Calculated properties

Calculations on HgSnCs2Br6 (#148) with MACE-MPA-0+D3(BJ) (machine-learned potential) yield a cell volume (hexagonal axes) of 1111 Å³, a number of formula units Z of 3 and a volume per atom of 37.05 Å³.

Calculations on SnIn5Mg2Ni4 (#111) with vdW-DF-cx yield a cell volume of 230.2 Å³ and a number of atoms in the cell of 12.

With DFT (PBEsol), we obtain for Co7Ag (#187) a cell volume (Z = 1) of 89.49 Å³ and a volume per atom of 11.19 Å³.

With DFT (PBEsol), we obtain for BiNaTe2 (#141) a cell volume of 504.8 Å³ and a number of atoms in the cell of 16.

With PET-MAD-S 1.6 (machine-learned potential), we obtain for GeWTe8 (P422) a cell volume (10 atoms) of 325.4 Å³.

Calculations on AgInTe2 (I-42d) with PET-MAD-S 1.6 (machine-learned potential) yield a cell volume (Z = 4) of 544.8 Å³.

With MACE-MPA-0 (machine-learned potential), we obtain for Zn2Au4CdMgBa2 (#21) a cell volume of 497.8 Å³ and a number of atoms in the cell of 20.

Calculations on Cu3Rh2 (#12) with PET-OMat-S (machine-learned potential) yield a cell volume (10 atoms) of 129.4 Å³.